DFT results

Within r2SCAN meta-GGA, Br migration by the interstitial mechanism in InGaAs2 (ordered zinc-blende, charge +1) (remark: not checked against measurements) is found to have a ΔEm for migration in the (0 0 1) plane of 1.22 eV.

Within r2SCAN+rVV10, a neutral vacant Co site in CaCoSi in P4/nmm (μ_Co at the Co-rich limit) is found to have a formation energy without structural relaxation of 2.09 eV and a change in net magnetic moment of 0.0 μB.

Within PET-OMat-S+D3(BJ) (machine-learned potential), ordered Ga0.2Al0.8N in I4/m (at 8 GPa) is found to have a V/N of 8.2 Å³/atom.

Within r2SCAN+rVV10, Rb2LiSb in Cmcm is found to have an electron effective mass of 0.20 m_0.

Within GGA-PBEsol, ZrTa2Fe3 in P4/mmm ((001) biaxial strain, ε = +2.4%) is found to have an average in-plane stress (tensile positive) of 7.109 GPa.

CsYScI6 in C2 was studied in r2SCAN+rVV10 shifted to the HSE06 gap, where its real part of the refractive index at 589 nm with the electric field 23° off the a axis equals 1.85, its principal index of refraction at λ = 589 nm with vibration direction 26° from c equals 1.94 and its refractive index nb at 589 nm equals 2.20.

Ni2IrZn in Pmm2 was studied in r2SCAN meta-GGA, where its ρ × λ (worst axis) equals 10.4 ×10⁻¹⁶ Ω m² and its degree of transport spin polarisation equals 0.0 %.

Within r2SCAN meta-GGA, AgBiS2 in R-3m is found to have an electronic dielectric constant of 14.6, an ε_ion of 73.6, a RI of 3.83, a Δn of 0.474, a reflectance in the transparent region below the gap of 0.343 and an electronic contribution to the polarizability of 17.4 Å³ per formula unit.

Within r2SCAN meta-GGA, Fe7Mn3PdNi3 in P4mm is found to have a total magnetic moment per atom of 2.40 μB per atom.

The (100) facet of Sr3Ge2N2 in P21/m (Ge termination above Sr) was studied in r2SCAN meta-GGA, where its work function equals 3.03 eV.

The 119Sn Mössbauer parameters of Sn2IF3 in C2221 was studied in r2SCAN meta-GGA, where its isomeric shift of Sn referred to CaSnO3 or SnO2 equals 3.72 mm/s, its quadrupole splitting (QS) at the Sn site equals 1.34 mm/s, its principal component of the electric field gradient at the tin site equals -16.1 ×10²¹ V/m² and its asymmetry parameter of the electric field gradient at Sn equals 0.17.

La4GaTeS2 in P2/m was studied in r2SCAN+rVV10, where its L* (CIELAB colour) equals 63, its CIELAB a* equals 4, its CIELAB yellow-blue coordinate b* equals 11 and its CIELAB chroma C* equals 12.